First-principles data

Formula  Functional  Remark  Computed gap without tail states [eV]
amorphous Ge–As–Se (37 at.% Ge, 17 at.% As and 46 at.% Se)  r2SCAN+D3  a learned potential made the glass  1.410